First-principles data

| compound | symmetry | case | method | remark | result |
|---|---|---|---|---|---|
| R-3m Bi2Te3(0001) on R-3m SnSb2Te4(0001) | - | - | r2SCAN+rVV10 | - | work of separation 0.322 J/m2; d$_{min}$ (film–substrate) 3.89 angstrom |
| TiNiGe | Pnma | +0.75% biaxial strain in the (001) plane | PET-OMat-S+D3(BJ) (machine-learned potential) | - | lowest q = 0 optical phonon frequency ν$_{opt}$ (minus sign if imaginary) 104.0 cm-1 |
| Ba$_{3}$FeSbO$_{7}$ | I4mm | - | r2SCANh | - | r²SCANh bandgap E$_{g}$ 2.24 eV; E$_{g}$,dir − E$_{g}$ (r2SCANh) 0.53 eV |
| Ca$_{6}$ZnSi$_{2}$ | Immm | - | r²SCAN | - | magnetic moment per atom 0.1 μB/atom |
| Pd$_{6}$SnBi | P4/mmm | - | r²SCAN | - | EFG tensor eigenvalue V$_{zz}$ for Sn -2.10 ×10²¹ V/m²; EFG asymmetry (Sn) 0.00; EFG tensor eigenvalue V$_{zz}$ for Bi 9.43 ×10²¹ V/m²; EFG asymmetry (Bi) 0.00; magnitude of C$_{Q}$(Bi) 96.2 MHz; maximum bismuth nuclear quadrupole resonance (NQR) frequency 16.0 MHz |
| Bi2IrTe5 | P-3m1 | - | r2SCAN+rVV10 | - | volume per atom 31 Å^3/atom |
| CuHf$_{4}$S$_{8}$ | F$\bar{4}$3m | - | r²SCAN | - | G 35.3 GPa; Young's modulus 90.6 GPa; Poisson's ratio σ 0.29; D$_{calc}$ 6.24 g cm⁻³; bulk modulus (K) 70.3 GPa; universal elastic anisotropy (A$_{U}$) 0.24 |
| Y$_{5}$Ni$_{2}$Pd | I4/mcm | - | r²SCAN | - | magnitude of C$_{Q}$(Pd) 51.4 MHz; maximum palladium nuclear quadrupole resonance (NQR) frequency 15.4 MHz |
| Rb3Na2MgF9 | P-3m1 | - | r²SCAN | - | average net Bader charge per Rb atom 0.91 e; average net Bader charge per Na atom 0.90 e; average net Bader charge per Mg atom 1.79 e; average net Bader charge per F atom -0.70 e |
| MgMnSe2 | R3m | at 300 K | r2SCAN+rVV10 | - | upper cut-off frequency enclosing 50% of the integrated spectral thermal conductivity κ(ω) for 100 nm grains 57 cm-1; upper cut-off frequency enclosing 90% of the integrated spectral thermal conductivity κ(ω) for 100 nm grains 108 cm-1 |
| KSnH | Ama2 | ε$_{biax}$ = -1% in the (001) plane | r²SCAN | - | lowest q = 0 optical phonon frequency ν$_{opt}$ (minus sign if imaginary) 33.66 cm-1 |
| ordered Ge$_{0.5}$Sn$_{0.5}$VC | P3m1 | in the unit cell of GeSi$_{2}$C$_{2}$Sn | r²SCAN | doubtful: the cells may be in different spin or electronic states, so their differences needn't come from the stated change; without LO-TO splitting | ω$_{max}$(Γ) 687 cm-1 |
| ordered Hg$_{0.25}$Cd$_{0.75}$Se$_{0.25}$Te$_{0.75}$ | R3m | - | LDA | doubtful: it includes the strain energy of another functional's geometry | E$_{f}$ -0.3 eV atom⁻¹ |
| CaSn$_{4}$Te$_{5}$(001) | I4/mmm | outermost layer SnTe, subsurface SnTe and CaTe, from the bulk band edges | r2SCAN+rVV10 | - | surface ionisation energy 3.9 eV |
| BeHgCuSe$_{3}$ | Imm2 | - | GGA-PBEsol | - | E$_{f}$ -0.3 eV atom⁻¹ |
| La$_{5}$Sn | Cmmm | - | r²SCAN | - | elastic tensor component C$_{11}$ 52.1 GPa; elastic tensor component C$_{12}$ 20.5 GPa; elastic tensor component C$_{13}$ 28.9 GPa; elastic tensor component C$_{22}$ 54.6 GPa; elastic tensor component C$_{23}$ 23.2 GPa; elastic tensor component C$_{33}$ 49.0 GPa |
| MgFeAl9 | P63/mmc | - | r²SCAN | - | largest sphere-integrated spin magnetisation 0.72 μB |
| FrCuNiF$_{6}$ | Imma | - | r2SCAN+U | - | magnitude of the spin contribution to the copper magnetic moment in the presence of SOC 1.17 μB; magnitude of the spin contribution to the nickel magnetic moment in the presence of SOC 1.63 μB |
| SrGe(PO4)2 | C2/c | electrons | r2SCAN with spin–orbit coupling | - | (S²σ/τ)_max at T = 300 K 5.1 ×10¹⁰ W/(m K² s); (S²σ/τ)_max at T = 600 K 15 ×10¹⁰ W/(m K² s); (S²σ/τ)_max at T = 900 K 25 ×10¹⁰ W/(m K² s) |
| Li$_{5}$Mn$_{6}$O$_{12}$ | P1 | - | HSE06, on the structure from r2SCAN+U, of the electrons alone, at long wavelengths | - | refractive index from the HSE06 hybrid functional 2.108; optical birefringence from the HSE06 hybrid functional 0.589 |
| NdRuSi$_{2}$ | P2$_{1}$/m | - | r²SCAN | - | elastic tensor component C$_{46}$ -3.8 GPa |
| Sc$_{2}$HfN | P3m1 | - | r²SCAN | - | computed VBM–CBM gap 0.0 eV |
| Ru$_{2}$MnAl | P4/mmm | - | r²SCAN | - | avg. Bader vol. (Ru) 19.0 Å³; avg. Bader vol. (Mn) 9.9 Å³; avg. Bader vol. (Al) 5.0 Å³ |
| Na$_{2}$Cd$_{3}$S$_{6}$ | P$\bar{4}$m2 | - | QSGW | - | computed VBM–CBM gap 2.3 eV |
| Ba$_{2}$UN$_{3}$ | Cmme | gap: own, wavelength: 193, period: 100, width: 30, height: 150 | Meep, on r2SCAN | - | 193 nm extinction ratio as a wire-grid polarizer 33.7 dB; pass-axis transmittance of the wire grid at 193 nm 28 % |
| η-AuSn$_{4}$(010) | Ccce | thickness t = 17.6 Å | GGA-PBEsol | - | surface formation energy 0.5 J/m2 |
| Sc$_{2}$SiO$_{4}$(CO$_{3}$) | P$\bar{1}$ | conduction-band electrons | r2SCAN with spin–orbit coupling | - | (S²σ/τ)_max at T = 300 K 11 ×10¹⁰ W/(m K² s); (S²σ/τ)_max at T = 600 K 12 ×10¹⁰ W/(m K² s); (S²σ/τ)_max at T = 900 K 12 ×10¹⁰ W/(m K² s) |
| NaTlUCl6 | P-31c | - | r2SCAN+U | - | electron mass m* in the basal (ab) plane 30 mₑ; effective electron mass in the c direction 38 mₑ |
| Ti2PtAu | P4/mmm | - | r²SCAN | - | reflectance (λ = 450 nm) 48 %; reflectance (λ = 550 nm) 50 %; reflectance (λ = 633 nm) 56 %; reflectance (λ = 650 nm) 57 % |
| NiRh$_{3}$Ir | P$\bar{1}$ | - | r²SCAN | - | Ni 3d orbital occupancy per atom 8.7; centroid of the occupied Ni 3d PDOS (E$_{F}$ = 0) -2.11 eV; Rh 4d orbital occupancy per atom 8.2; centroid of the occupied Rh 4d PDOS (E$_{F}$ = 0) -3.18 eV; Ir 5d orbital occupancy per atom 7.8; centroid of the occupied Ir 5d PDOS (E$_{F}$ = 0) -3.70 eV |
| ScAuGe | F$\bar{4}$3m | at 600 kelvin | r²SCAN | - | 50% quantile of the κ$_{L}$-weighted phonon frequency distribution 43 cm-1; 90% quantile of the κ$_{L}$-weighted phonon frequency distribution 68 cm-1 |
| Rb$_{2}$BiWO$_{4}$(PO$_{4}$) | Ibca | - | r²SCAN | - | average net Bader charge per Rb atom 0.90 e; average net Bader charge per Bi atom 2.15 e; average net Bader charge per W atom 2.91 e; average net Bader charge per P atom 3.86 e; average net Bader charge per O atom -1.34 e |